First-principles data

crystal & method & remark & harmonic heat capacity at 500 K [J g⁻¹ K⁻¹] & harmonic heat capacity at 600 K [J g⁻¹ K⁻¹] \\
\hline
amorphous Ta57Hf29Al14 oxide & r²SCAN+rVV10 & a learned potential made the glass & 0.361 & 0.375 \\